Calculated properties

NbSiC2 (P3m1) (+2.4% biaxial strain in the (11-20) plane) was studied in PET-OMat-S (machine-learned potential), where its V/N equals 12.9 A^3/atom. Within r²SCAN, Br1 Cl2 Li7 O2 (I4/mmm, no. 139) is found to have an E_f of -1.95 eV/atom. Al1 As1 In1 P1 (Pmm2, no. 25) (-1.5% (001) biaxial strain, out-of-plane dimension fixed) was studied in PBEsol, where its me* equals 0.29 m₀. Mo1 Ni1 (Pm-3m, no. 221) (at the lattice parameters of WMo) was studied in PBE (remark: doubtful), where its average Fermi velocity equals 2.647 10⁵ m/s. Within PBE, Li14In5 (R-3m) is found to have a magnetic moment per atom of 0.00 μB per atom. Within r²SCAN, C7 K1 N7 Pt3 (Ama2, no. 40) is found to have an E_f of 0.06 eV/atom. An atomically thin sheet of tin(IV) oxide (SnO2) (P63mc, no. 186) (5L) was studied in LDA, where its cleavage energy equals 0.32 J m-2. Within r²SCAN, B1 Mo1 Nb1 (0 1 0) (Cmcm, no. 63) is found to have an E_surf of 3.46 J m-2. Within r²SCAN, Ba2 N2 Ni3 (Cmce, no. 64) is found to have a largest atom-resolved magnetic moment of 0.39 μB, a saturation magnetisation μ_0M_s of 0.10 T, an abs((N_↑ − N_↓)/(N_↑ + N_↓)) at EF of 2 % and a ferromagnetic stabilization energy relative to the lowest competing magnetic order of 0.0 meV per magnetic atom. Within LDA, a neutral Si vacancy (site 3 of 3) in Pb3GeSi3C5 (P3m1) (36-atom cell) is found to have a cell spin magnetic moment of 0.000 μB and a max. atomic spin moment ms of 0.000 μB. graphite (carbon) (P63/mmc, no. 194) (-1% (0001) biaxial strain) was studied in rev-vdW-DF2, where its avg. in-plane stress (+ = tension) equals -13.17 GPa. Within r²SCAN, Ba2TaSbO6 (R3) is found to have a crystallographic density Dx of 6.93 g cm⁻³ and a cohesion energy of 5.87 eV/atom.